Calculated properties

r2SCAN+rVV10 run on Tl3CrSb2Te6 (space group C2/m) finished: volume magnetization μ0M = 0.092 T, P(EF) = 54 %
PBEsol run on MnCo5Zn2 (space group I4/mmm), (100) surface, 6.0 Å film finished: specific surface energy = 2.3 J/m²
r2SCAN+rVV10 run on Ca2GaGeP (space group P21/m) finished: Vzz(Ga) = 14.2 ×10²¹ V/m², Ga-site field-gradient asymmetry parameter = 0.18, unsigned quadrupole coupling constant (QCC) of Ga = 58.6 MHz, highest pure quadrupole resonance frequency of gallium = 29.5 MHz, Vzz(Ge) = -2.85 ×10²¹ V/m², Ge-site field-gradient asymmetry parameter = 0.12
r2SCAN run on TiNiSi-type MnNiGe(100) surface, outermost layer Mn, subsurface Ni finished: specific surface energy = 1.4 J/m²
r2SCAN shifted to the HSE06 gap run on Sr₄Th₃PuN₈ (space group R3̄m, No. 166) finished: calculated absorption onset energy minus bandgap = 0.10 eV, direct absorption onset at α = 10 μm⁻¹ = 2.32 eV, optical absorption coefficient for vertical transitions at a wavelength of 589 nm = 8.2 per μm, ideal solar conversion efficiency of a 0.5 micron thick PV cell without phonon-assisted absorption = 29.6 %
r2SCAN+rVV10 run on P6/mmm TaB2(10-12) on Fm-3m K2PtCl6(100) (remark: this method failed a lab check: work of separation) finished: ideal work of separation = 2.20 J/m²
r2SCAN+U run on Ba₂Ni₂ClF₇(001) surface (space group P2₁/m, No. 11), outermost layer Cl, subsurface Ba, from the bulk band edges finished: VBM depth below vacuum = 6.7 eV
PBEsol run on Ta₃CrC₄ (space group Pm3̄m, No. 221) finished: G = 215 GPa, Young's modulus (Y) = 528 GPa
r2SCAN+rVV10 with HSE06 band edges run on wurtzite MgTe (space group P63mc), interstitial H finished: (−/+) charge transition level above the VBM = 1.51 eV, (−/+) charge transition level below the CBM = 1.86 eV
r2SCAN run on Cs₂In₄O₇ (space group P3̄1m, No. 162) finished: ⟨q_Bader⟩(Cs) = 0.82 e, ⟨q_Bader⟩(In) = 1.88 e, ⟨q_Bader⟩(O) = -1.31 e
rev-vdW-DF2 run on Ta₄SnC₂As (space group P6̄m2, No. 187), substitutional Hf impurity at the Ta site (site 1 of 2), 1-in-16 replacement (remark: doubtful: it includes the strain energy of another functional's geometry) finished: substitution energy = -0.9 eV
optB86b-vdW run on Nb3Mo2WRu3Ni3 (space group P-1) finished: calculated bandgap energy = 0.0 eV
HSE06+SOC run on ZnS₀.₅Se₀.₂₅Te₀.₂₅/MgS heterojunction, coherently strained to (001)-oriented GaAs finished: barrier height for electrons going from the first layer to the second layer = 0.458 eV, barrier height for holes going from the first layer to the second layer = 1.86 eV, calculated energy gap of the first layer = 2.22 eV, calculated energy gap of the second layer = 4.53 eV
r2SCAN run on La₃AuIn₃Ge₂ (space group P6̄2m, No. 189) finished: G = 28.8 GPa, Young's modulus (Y) = 75.7 GPa, ν = 0.31, ρ_calc = 7.98 g cm⁻³, bulk modulus = 67.7 GPa, universal elastic anisotropy index = 1.4
r2SCAN+U run on Ca₂ScWO₆ (space group C2/m, No. 12) finished: unsigned quadrupole coupling constant (QCC) of Sc = 15.4 MHz, highest pure quadrupole resonance frequency of scandium = 3.25 MHz, Vzz(W) = 9.62 ×10²¹ V/m², W-site field-gradient asymmetry parameter = 0.50
r2SCAN run on Sc2Rh5B2Si (space group P4/mbm), C substituting for B, 1 in 8 finished: a-axis lattice constant = 9.082 Å, cell parameter along the c axis = 3.116 Å, doped-site bond distance d_avg, averaged over the 6 nearest neighbours = 2.185 Å, volume change per atom = -0.154 %